Simulation summary

## Fe5B2P [I4/mcm]
r²SCAN results
phonon cutoff frequency: 693 cm-1
average phonon frequency ⟨ω⟩: 316 cm-1
equivalent Debye temperature for the first phonon frequency moment: 607 K
max. phononic bandgap width: 103 cm-1
vibrational zero-point energy: 58.9 meV per atom
specific heat cv at 298 K: 0.487 J/g·K

## V2CrRbO7 [P2/c], (2 1 0) surface, top layer 2 O, then O
r²SCAN+U results
position of filled surface states above the valence band edge: 0.41 eV
scalar surface stress ½ Tr f (positive if tensile): 0.7 N/m